Calculated properties

At the DFT (r2SCAN) level, SrIr2In9 [P6/mmm] shows an interband ε2 (3 eV) of 16 and an interband ε2 (5 eV) of 6.6.